First-principles data

| Formula | Symmetry | System | Functional | Remark | Result |
|---|---|---|---|---|---|
| Ti5Fe4Co | P4/mmm, no. 123 | - | r2SCAN+SOC | - | Co orbital magnetic moment (spin quantization axis along c) 0.038 μB; Co orbital moment for magnetization along the a axis 0.039 μB |
| NiScF5 | C2/c, no. 15 | - | r2SCAN+U | - | max. phonon frequency 711 cm⁻¹; highest LO phonon frequency at Γ 711 cm⁻¹; mean phonon frequency 287 cm⁻¹; Debye temperature θD from the average phonon frequency 551 K; maximum phonon gap 0 cm⁻¹; energy of zero-point lattice vibrations 53.4 meV per atom |
| La2Sc3P4As | Imm2, no. 44 | - | MN15-L | - | calculated E_gap 0.0 eV |
| Ta6Nb2Au | C2/m | - | r2SCAN meta-GGA | - | ε′(633 nm) -11; ε″(633 nm) 25 |
| Cs2PdCl2F2 | Cmmm, no. 65 | - | r2SCAN+rVV10 | - | ⟨V_Bader⟩(Cs) 34.9 Å^3; ⟨V_Bader⟩(Pd) 21.2 Å^3; ⟨V_Bader⟩(Cl) 32.1 Å^3; ⟨V_Bader⟩(F) 15.2 Å^3 |
| Ba3Lu4O9 | R3, no. 146 | hydrogen interstitial defect | HSE06 hybrid DFT | - | transition level ε(+/−) measured from the VBM 3.08 eV; transition level ε(+/−) measured down from the CBM 2.02 eV |
| SrPtGeO5 | C2/c | electrons | r2SCAN+SOC | The undoped crystal's own electrons and holes change the coefficient by 10 μV/K or more up to 10¹⁸ per cm³ at 600 K and up to 10¹⁹ at 900 K, and the second set's often at heavier doping and lower temperature too. Those values hang on the gap, and on giving electrons and holes the same relaxation time. r2SCAN usually makes a gap too narrow. HSE06 gives these bands a gap of 1.90 eV | peak relaxation-time-normalized power factor at 300 K 5.2 ×10¹⁰ W/(m K² s); peak relaxation-time-normalized power factor at 600 K 13 ×10¹⁰ W/(m K² s); peak relaxation-time-normalized power factor at 900 K 22 ×10¹⁰ W/(m K² s) |
| Y3FeNi8 | R-3m | - | r2SCAN meta-GGA | - | ΔHf -0.3 eV atom⁻¹ |
| WCo3 | I4/mmm, no. 139 | - | r2SCAN meta-GGA | - | average interband contribution to Im(ε) in the 800–2500 nm range 40 |
| SrMg2Ir4Si4 | I-42m, no. 121 | at a pressure of 5 GPa | GGA-PBEsol | - | density of states within about 0.4 eV of the Fermi energy 0.367 states/eV per atom |
| Sc5Ir4Au | P4/mmm, no. 123 | - | r2SCAN meta-GGA | - | N(EF) 0.28 per eV per atom |
| FeSO3·3H2O | P21/c, no. 14 | - | r2SCAN+U+rVV10 | - | E_exf 41.5 meV/Å²; exfoliation energy 53 meV per atom; exfoliation energy without layer relaxation 61.8 meV/Å²; monolayer ionization potential 4.57 eV |
| Nb4Mn5Al | P4/mmm, no. 123 | - | r2SCAN meta-GGA | - | absorption cross section per unit volume of a small sphere in water from 400 to 700 nm 9.2 μm²/μm³; absorption cross section per unit volume of a small sphere in water from 700 to 1350 nm 3.4 μm²/μm³ |
| KFe2Mo2O10H3 | C2/m | - | r2SCAN+U | - | maximum spin moment within an atomic sphere 3.44 μB; mean spin splitting ⟨ΔEs⟩ of the filled bands (topmost 1 eV) 0.041 eV; avg. spin splitting (CBM to CBM + 1 eV) 0.042 eV; min E(other magnetic orders) − min E(altermagnetic orders) 0.0 meV per magnetic atom |
| Ba2Mn2As2O | C2/m, no. 12 | (2 0 -1) surface, As termination above Mn, from the bulk band edges | HSE06 hybrid DFT | - | CBM depth below vacuum 3.1 eV |
| Sc2Pd3Zn4 | C2/m, no. 12 | - | r2SCAN meta-GGA | - | N(EF) 0.29 per eV per atom |
| GaAl2N3 | Cc, no. 9 | hydrogen interstitial defect | HSE06 hybrid DFT | - | transition level ε(+/−) measured from the VBM 3.00 eV; transition level ε(+/−) measured down from the CBM 1.56 eV |
| SrRh2As2 | I4/mmm, no. 139 | [001] axis strained uniaxially by +2.4% | r2SCAN meta-GGA | - | wavenumber of the lowest-lying optical phonon at the Brillouin zone centre (negative if imaginary) 90.00 cm⁻¹ |
| La2YScS6 | P21/c | - | r2SCAN meta-GGA | - | hole effective mass at 5° from the normal to the ab plane 0.30 m_e; hole eff. mass (5° from a) 1.4 m_e; hole mass along the b-axis 1.5 m_e |
| Rb2NaMnO4 | P21/m, no. 11 | (1 0 0) surface, Na termination above 2 O, from the bulk band edges | HSE06 hybrid DFT | - | CBM depth below vacuum 1.0 eV |
| Hf2MoGa5 | I4/mmm | neutral Ga vacancy (next to 6 Ga, 4 Hf and 2 Mo), 32-atom cell, from the pure elements | HSE06 hybrid DFT | doubtful: it includes the strain energy of another functional's geometry | formation energy 1.7 eV |
| MnIn2Se2S2 | C2, no. 5 | - | r2SCAN+rVV10 | - | energy separation to the next valence band of the same spin 0.05 eV |
| Ca2ZnCd3Ga2Al2 | C2, no. 5 | - | SevenNet-0 (machine-learned potential) | - | wavenumber of the lowest-lying optical phonon at the Brillouin zone centre (negative if imaginary) 33.71 cm⁻¹ |
| CoPtGe | P21/m | - | r2SCAN meta-GGA | - | minimum Co–Ge interatomic distance 2.44 Å; minimum Pt–Ge interatomic distance 2.48 Å |
| Ti2MnCu | P4/mmm, no. 123 | - | r2SCAN meta-GGA | - | total magnetic moment per atom 0.0 μB per atom |
| MgHgSe2 | I-42d, no. 122 | - | r2SCAN+SOC | - | r2SCAN band gap with spin-orbit coupling 1.16 eV |
| Pnma Ni2Si(100) on I41/a SrWO4(112) | - | - | r2SCAN+rVV10 with HSE06 band edges | this method failed a lab check: a barrier's change between two metals on one substrate | n-type Schottky barrier 1.27 eV; p-type Schottky barrier 4.67 eV |
| NaTlSr2Cl6 | R3, no. 146 | - | r2SCAN+rVV10 | - | effective mass of conduction electrons within the a–b plane 1.2 m_e; c-axis electron effective mass 1.1 m_e |
| Cu2GaBS4 | I-4, no. 82 | antisite sulfur on the gallium sublattice | r2SCAN with HSE06 band edges | further charges may be stable | transition level ε(0/−) measured from the VBM 1.14 eV; transition level ε(0/−) measured down from the CBM 1.94 eV; transition level ε(−/2−) measured from the VBM 1.73 eV; transition level ε(−/2−) measured down from the CBM 1.35 eV; transition level ε(2−/3−) measured from the VBM 2.26 eV; transition level ε(2−/3−) measured down from the CBM 0.82 eV |
| WAg5 | R32, no. 155 | - | HISS | - | C33 191.6 GPa; C44 16.11 GPa; ν_VRH 0.370; longitudinal sound velocity vl (polycrystalline) 3.838 km/s; isotropic aggregate VS 1.741 km/s; θD from elastic constants 227.1 K |
| X2 phase Y2SiO5 | - | hole carriers | r2SCAN+SOC | - | thermoelectric power (TEP) at 300 K with doping of 1e+18 per cubic centimetre 717 μV K⁻¹; thermoelectric power (TEP) at 300 K with doping of 1e+19 per cubic centimetre 518 μV K⁻¹; thermoelectric power (TEP) at 300 K with doping of 1e+20 per cubic centimetre 320 μV K⁻¹; thermoelectric power (TEP) at 300 K with doping of 1e+21 per cubic centimetre 118 μV K⁻¹ |
| Ti4AlSnN2 | P-6m2, no. 187 | - | r2SCAN meta-GGA | - | maximum ρλ over the transport axes 25.1 ×10⁻¹⁶ Ω m² |